Pb2HgF6 [No. 71] was studied in DFT (r2SCAN), where its unit cell volume (18 atoms) equals 291.6 Å³. Within PET-OMAD-S (machine-learned potential), YPd4CuGa2 [P4/mmm] is found to have a unit cell volume of 122.8 Å³ and a number of atoms in the cell of 8.